Calculated properties

Task: estimate the HSE result for NbAu5 (#65).
Answer: density of states within about 0.2 eV of the Fermi level 0.619 states/eV per atom